First-principles data

## intermetallic Ag2Ga4Al (#166)
r2SCAN results
interband part of Im ε(ω) at a photon energy of 0.5 eV: 139
interband part of Im ε(ω) at a photon energy of 0.75 eV: 120
interband part of Im ε(ω) at a photon energy of 1 eV: 63
interband part of Im ε(ω) at a photon energy of 1.25 eV: 43
interband part of Im ε(ω) at a photon energy of 1.5 eV: 30
interband part of Im ε(ω) at a photon energy of 2 eV: 27

## niobium vanadium carbide NbV5C3 (#12)
r2SCAN results
interband part of Im ε(ω) at a photon energy of 3 eV: 15
interband part of Im ε(ω) at a photon energy of 5 eV: 9.6

## intermetallic Mg5TiZn6 (#65)
r2SCAN results
interband part of Im ε(ω) at a photon energy of 0.5 eV: 104
interband part of Im ε(ω) at a photon energy of 0.75 eV: 75
interband part of Im ε(ω) at a photon energy of 1 eV: 55
interband part of Im ε(ω) at a photon energy of 1.25 eV: 38
interband part of Im ε(ω) at a photon energy of 1.5 eV: 36
interband part of Im ε(ω) at a photon energy of 2 eV: 28

## HfAl2 (I41/amd)
r2SCAN results
interband part of Im ε(ω) at a photon energy of 0.5 eV: 58
interband part of Im ε(ω) at a photon energy of 0.75 eV: 44
interband part of Im ε(ω) at a photon energy of 1 eV: 35
interband part of Im ε(ω) at a photon energy of 1.25 eV: 32
interband part of Im ε(ω) at a photon energy of 1.5 eV: 30
interband part of Im ε(ω) at a photon energy of 2 eV: 24

## yttrium scandium antimonide YSc4Sb5 (#71)
r2SCAN+rVV10 results
interband part of Im ε(ω) at a photon energy of 0.5 eV: 4.1
interband part of Im ε(ω) at a photon energy of 0.75 eV: 2.9
interband part of Im ε(ω) at a photon energy of 1 eV: 13
interband part of Im ε(ω) at a photon energy of 1.25 eV: 17
interband part of Im ε(ω) at a photon energy of 1.5 eV: 17
interband part of Im ε(ω) at a photon energy of 2 eV: 15

## scandium copper nitride Sc3CuN (#74)
r2SCAN results
interband part of Im ε(ω) at a photon energy of 0.5 eV: 17
interband part of Im ε(ω) at a photon energy of 0.75 eV: 14
interband part of Im ε(ω) at a photon energy of 1 eV: 16
interband part of Im ε(ω) at a photon energy of 1.25 eV: 19
interband part of Im ε(ω) at a photon energy of 1.5 eV: 15
interband part of Im ε(ω) at a photon energy of 2 eV: 13

## intermetallic TiIr6Ga5 (#71)
r2SCAN results
interband part of Im ε(ω) at a photon energy of 3 eV: 17
interband part of Im ε(ω) at a photon energy of 5 eV: 8.8

## sodium copper vanadium oxide NaCu3V4O12 (#204)
r2SCAN results
interband part of Im ε(ω) at a photon energy of 3 eV: 6.3
interband part of Im ε(ω) at a photon energy of 5 eV: 5.2

## intermetallic TaRu3 (#221)
r2SCAN results
interband part of Im ε(ω) at a photon energy of 3 eV: 30
interband part of Im ε(ω) at a photon energy of 5 eV: 15

## lanthanum rhodium silicide LaRhSi2 (#166)
r2SCAN results
interband part of Im ε(ω) at a photon energy of 0.5 eV: 51
interband part of Im ε(ω) at a photon energy of 0.75 eV: 38
interband part of Im ε(ω) at a photon energy of 1 eV: 30
interband part of Im ε(ω) at a photon energy of 1.25 eV: 20
interband part of Im ε(ω) at a photon energy of 1.5 eV: 13
interband part of Im ε(ω) at a photon energy of 2 eV: 11

## intermetallic CaIr2Al4 (#62)
r2SCAN results
interband part of Im ε(ω) at a photon energy of 0.5 eV: 90
interband part of Im ε(ω) at a photon energy of 0.75 eV: 56
interband part of Im ε(ω) at a photon energy of 1 eV: 48
interband part of Im ε(ω) at a photon energy of 1.25 eV: 37
interband part of Im ε(ω) at a photon energy of 1.5 eV: 25
interband part of Im ε(ω) at a photon energy of 2 eV: 16

## intermetallic TiPd5In2 (#139)
r2SCAN results
interband part of Im ε(ω) at a photon energy of 3 eV: 15
interband part of Im ε(ω) at a photon energy of 5 eV: 8.1

## yttrium manganese boride YMnB (#129)
r2SCAN+rVV10 results
interband part of Im ε(ω) at a photon energy of 3 eV: 11
interband part of Im ε(ω) at a photon energy of 5 eV: 6.8

## lanthanum aluminum silicide La2AlSi3 (#44)
r2SCAN results
interband part of Im ε(ω) at a photon energy of 3 eV: 15
interband part of Im ε(ω) at a photon energy of 5 eV: 8.2

## Pd3Zn5 (Cmmm)
r2SCAN results
interband part of Im ε(ω) at a photon energy of 0.5 eV: 79
interband part of Im ε(ω) at a photon energy of 0.75 eV: 34
interband part of Im ε(ω) at a photon energy of 1 eV: 21
interband part of Im ε(ω) at a photon energy of 1.25 eV: 20
interband part of Im ε(ω) at a photon energy of 1.5 eV: 14
interband part of Im ε(ω) at a photon energy of 2 eV: 9.2

## palladium titanium oxide PdTiO4 (#65)
r2SCAN results
interband part of Im ε(ω) at a photon energy of 3 eV: 11
interband part of Im ε(ω) at a photon energy of 5 eV: 9.5

## niobium vanadium carbide Nb2V2C3 (#12)
r2SCAN results
interband part of Im ε(ω) at a photon energy of 0.5 eV: 57
interband part of Im ε(ω) at a photon energy of 0.75 eV: 35
interband part of Im ε(ω) at a photon energy of 1 eV: 28
interband part of Im ε(ω) at a photon energy of 1.25 eV: 25
interband part of Im ε(ω) at a photon energy of 1.5 eV: 24
interband part of Im ε(ω) at a photon energy of 2 eV: 23

## intermetallic Y3Au4Sn4 (#71)
r2SCAN results
interband part of Im ε(ω) at a photon energy of 0.5 eV: 35
interband part of Im ε(ω) at a photon energy of 0.75 eV: 35
interband part of Im ε(ω) at a photon energy of 1 eV: 23
interband part of Im ε(ω) at a photon energy of 1.25 eV: 30
interband part of Im ε(ω) at a photon energy of 1.5 eV: 24
interband part of Im ε(ω) at a photon energy of 2 eV: 22

## La2Pd4GaAs3 (P-4m2)
r2SCAN results
interband part of Im ε(ω) at a photon energy of 0.5 eV: 55
interband part of Im ε(ω) at a photon energy of 0.75 eV: 35
interband part of Im ε(ω) at a photon energy of 1 eV: 24
interband part of Im ε(ω) at a photon energy of 1.25 eV: 15
interband part of Im ε(ω) at a photon energy of 1.5 eV: 14
interband part of Im ε(ω) at a photon energy of 2 eV: 11

## scandium iron germanide Sc2Fe3Ge (#194)
r2SCAN results
interband part of Im ε(ω) at a photon energy of 3 eV: 14
interband part of Im ε(ω) at a photon energy of 5 eV: 10

## intermetallic NiPt (#187)
r2SCAN results
interband part of Im ε(ω) at a photon energy of 3 eV: 12
interband part of Im ε(ω) at a photon energy of 5 eV: 4.9

## magnesium copper antimonide MgCu4Sb2 (#136)
r2SCAN results
interband part of Im ε(ω) at a photon energy of 3 eV: 16
interband part of Im ε(ω) at a photon energy of 5 eV: 7.1

## Ti4CrGa3 (I4/mmm)
r2SCAN results
interband part of Im ε(ω) at a photon energy of 3 eV: 20
interband part of Im ε(ω) at a photon energy of 5 eV: 8.9

## Ba2RuAuN (P4/mmm)
r2SCAN+rVV10 results
interband part of Im ε(ω) at a photon energy of 0.5 eV: 0.50
interband part of Im ε(ω) at a photon energy of 0.75 eV: 9.0
interband part of Im ε(ω) at a photon energy of 1 eV: 21
interband part of Im ε(ω) at a photon energy of 1.25 eV: 19
interband part of Im ε(ω) at a photon energy of 1.5 eV: 16
interband part of Im ε(ω) at a photon energy of 2 eV: 9.7